Simulation summary

According to DFT (r2SCAN), MoRu3Ga2 [P4/mmm] has a volume of the conventional unit cell (6 atoms) of 83.22 Å³.
According to MACE-MPA-0 (machine-learned potential), NpSe2 [P4/nmm] has a cell volume (Z = 2) of 139.0 Å³ and a volume per atom of 23.16 Å³.
According to DFT (PBEsol), Be2TeSe [P-4m2] has a unit cell volume of 77.88 Å³, a number of atoms in the cell of 4 and a volume per atom of 19.47 Å³.
At the DFT (r2SCAN) level, Pd3Se8 [R-3] shows a volume of the unit cell (hexagonal axes) of 710.8 Å³ and a number of atoms in the cell of 33.